Simulation summary

r2SCAN predicts that monoclinic Mn4CoNi3Ge4 (Pm) has a shear modulus of 54 GPa and a Young's modulus of 141 GPa.